formula; symmetry; method; result
LuYMg6; P4/mmm; PBEsol; unit-cell volume (8 atoms) 194.3 Å³
YCoGe; P63/mmc; LDA; cell volume V (Z = 2) 101.6 Å³
Ga4Te2SeS; P3m1; PET-OMat-S+D3(BJ) (machine-learned potential); "unit cell volume 211.6 Å³; number of atoms in the cell 8; volume per atom 26.45 Å³"
Hf2Au; I4/mmm; WC; cell volume (Z = 2) 119.9 Å³
Ir2OS3; Cm; r2SCAN+rVV10; "volume of the conventional unit cell 2434 Å³; number of atoms in the cell 156"
KrF3; P21/c; rVV10; "unit-cell volume 262.2 Å³; number of formula units Z 4; volume per atom 16.39 Å³"
MnCo3Al2; P4/mmm; PBEsol; unit cell volume (Z = 1) 67.28 Å³
BaCaGa; P4/nmm; HSEsol+SOC; "unit-cell volume 211.6 Å³; number of formula units Z 2"